First-principles data

[HSEsol] chalcopyrite magnesium silicon arsenide in I-42d, no. 122: volume = 23 Å3/atom